{"compound": "rhombohedral TiHfCN", "space_group": "R3m, #160", "method": "DFT (PBEsol)", "unit cell volume (hexagonal axes, 12 atoms) [Å³]": 129.0, "volume per atom [Å³]": 10.75}
{"compound": "rhombohedral As", "method": "r2SCAN+D3(BJ)", "unit cell volume (hexagonal axes) [Å³]": 129.8, "number of atoms in the cell": 6, "volume per atom [Å³]": 21.63}
{"compound": "layered perovskite Sr2RuO4", "method": "DFT (PBEsol)", "unit cell volume (14 atoms) [Å³]": 186.9}
{"compound": "monoclinic Li2ZnB2O5", "space_group": "P21, #4", "method": "HSE06 hybrid DFT", "conventional cell volume (20 atoms) [Å³]": 159.4}
{"compound": "trigonal AuPdSnBi", "space_group": "P3m1, #156", "method": "DFT (PBE)", "volume of the unit cell [Å³]": 94.15, "number of atoms in the cell": 4}
{"compound": "orthorhombic NbVMo2Pt8", "space_group": "Fmmm, #69", "method": "DFT (PBEsol)", "volume of the conventional unit cell (Z = 4) [Å³]": 713.2, "volume per atom [Å³]": 14.86}
{"compound": "Ag2InSn3", "space_group": "Fmm2", "method": "r2SCAN meta-GGA", "volume of the conventional unit cell [Å³]": 561.4, "number of formula units Z": 4}
{"compound": "CsSrCl3", "space_group": "P4/mbm", "method": "HSEsol", "cell volume V [Å³]": 343.9, "number of formula units Z": 2}
{"compound": "monoclinic LiCuMgS2", "space_group": "P21/m, #11", "method": "r2SCANh", "unit cell volume (10 atoms) [Å³]": 156.8}
{"compound": "B2 IrAl", "space_group": "Pm-3m, #221", "method": "PET-OMat-S (machine-learned potential)", "unit-cell volume (Z = 1) [Å³]": 27.39}
{"compound": "rhombohedral Pb4SnTe5", "space_group": "R-3m, #166", "method": "PET-MAD-S 1.6 (machine-learned potential)", "volume of the unit cell (hexagonal axes, Z = 3) [Å³]": 1039, "volume per atom [Å³]": 34.65}
{"compound": "tetragonal V4CrMn", "space_group": "P4/mmm, #123", "method": "PET-OMat-S (machine-learned potential)", "unit cell volume [Å³]": 75.16, "number of atoms in the cell": 6}
{"compound": "rhombohedral RbCsBr2", "space_group": "R-3m, #166", "method": "DFT-LDA", "unit cell volume (hexagonal axes, 12 atoms) [Å³]": 480.9}
{"compound": "cubic CaSrHg2", "space_group": "Fm-3m, #225", "method": "DFT-LDA", "conventional cell volume [Å³]": 411.0, "number of atoms in the cell": 16, "volume per atom [Å³]": 25.69}
{"compound": "ZrZnInAl", "space_group": "Pmmm", "method": "HSE06 hybrid DFT", "unit cell volume (4 atoms) [Å³]": 73.76}
{"compound": "1T-MnSe2", "space_group": "P-3m1, #164", "method": "rev-vdW-DF2", "unit cell volume [Å³]": 59.71, "number of atoms in the cell": 3}
{"compound": "tetragonal NiPd3Te4", "space_group": "I-42m, #121", "method": "r2SCAN+rVV10", "cell volume V [Å³]": 353.9, "number of atoms in the cell": 16}
{"compound": "SmNi2Sb2", "space_group": "P4/nmm", "method": "r2SCAN meta-GGA", "cell volume V [Å³]": 194.6, "number of formula units Z": 2}
{"compound": "cubic Ni", "space_group": "Fm-3m, #225", "method": "MEAM (force field)", "cell volume V (4 atoms) [Å³]": 43.67}
{"compound": "InS", "space_group": "Fm-3m", "method": "DFT (PBE)", "conventional cell volume (Z = 4) [Å³]": 184.6}
{"compound": "rhombohedral SrSiF", "space_group": "R-3m, #166", "method": "SOGGA11", "remark": "doubtful: it relaxed to a cell whose proportions differ from the given one's by over 8%", "cell volume V (hexagonal axes) [Å³]": 419.0, "number of formula units Z": 6, "volume per atom [Å³]": 23.28}
{"compound": "orthorhombic PdS2", "space_group": "Pnnm, #58", "method": "SevenNet-l3i5 (machine-learned potential)", "unit cell volume [Å³]": 108.5, "number of formula units Z": 2}
{"compound": "tetragonal PtFe5", "space_group": "P4/mmm, #123", "method": "PET-OMat-S (machine-learned potential)", "conventional cell volume (6 atoms) [Å³]": 74.81}
{"compound": "TaMn2", "space_group": "P63/mmc", "method": "RPBE", "unit-cell volume (Z = 4) [Å³]": 162.6}